Compound	Symmetry	System	Method	Remark	Result
Cs5CaNi4F15	P63/mmc	-	r²SCAN+U	-	average Cs Bader charge 0.92 e; average Ca Bader charge 1.68 e; average Ni Bader charge 1.46 e; average F Bader charge -0.81 e
Na2TlW2Mo2O12	Cm	-	r2SCAN	the magnetic order is undecided	maximum local magnetic moment 0.68 μ_B; J_s 0.13 T; min(E_non-FM) − E_FM 2 meV per magnetic atom
CuZn3O(PO4)2	C2/m	-	r2SCAN	-	maximum integrated spin magnetization within an atomic sphere 0.72 μ_B
Ac2CdZrO6	P21/c	-	HSE06	-	calculated energy gap 5.11 eV
CeU4O10	R-3m	-	r²SCAN+U	-	ω_p 0.81 eV; root mean square (RMS) electron velocity on the Fermi surface 0.80 ×10⁵ m/s; bulk resistivity × electron mean free path 95.8 ×10⁻¹⁶ Ω m²; smallest principal plasma frequency 0.16 eV; maximum Drude plasma frequency 0.99 eV; product of bulk resistivity and mean free path (ρ_0λ) along the optimal axis 65.2 ×10⁻¹⁶ Ω m²
PbMg7Cd4Zn4S16	I-4	-	r²SCANh	-	magnetization M 0.00 μ_B/atom
zincblende InP	-	La_i migration, 3+ charge state	HSE06	-	energy barrier for three-dimensional migration 0.98 eV
Ge3C	P3m1	-2.4% biaxial strain in the (10-10) plane	LDA	-	volume 16.4 Å³ per atom